Computed values

At the r²SCAN+rVV10 level, C14H10N4O6Zn (P-1, no. 2) shows a hull distance of 226 meV/atom, an E_coh per atom of 5.20 eV atom⁻¹ and a crystal density of 1.85 g/cm³.